First-principles data

[r²SCAN+rVV10] TmSCl (Pmmn): electron effective mass m* = 0.74 m₀
[r²SCAN with HSE06 band edges] Cr3Si on F-terminated diamond(110) (remark: this method failed its lab check): Ec − EF at the interface = 0.37 eV, EF − Ev at the interface = 4.93 eV
[r2SCAN] GdHoAg2O4 (P-3m1): electron effective mass m* = 0.63 m₀
[r2SCAN] EuCoOS (P63mc), at 300 K: phonon frequency at which cumulative κ_lat reaches 50% of the total = 54 cm-1, phonon frequency at which cumulative κ_lat reaches 90% of the total = 118 cm-1